According to r²SCAN+rVV10, Au2 Cs3 I7 (I4/mmm, no. 139) has a bare Drude plasma energy of 2.63 eV, a smallest principal Drude plasma energy ħω_p of 0.25 eV, a lowest-energy plasmon of 1.29 eV, an energy width of the transparent range above the plasmon of 0.05 eV, a solar-weighted absorptance of an optically thick sample of 68 % and a luminous transmittance of a 10 nm thick film of 75 %.
According to r²SCAN, Ga1 Hf5 Sn3 (P6₃/mcm, no. 193) has a bare Drude plasma energy of 3.11 eV, a smallest principal Drude plasma energy ħω_p of 2.37 eV, a lowest-energy plasmon of 18.05 eV, a solar-weighted absorptance of an optically thick sample of 48 %, a luminous transmittance of a 10 nm thick film of 23 % and a spectral width of the hyperbolic regime of 0.00 eV.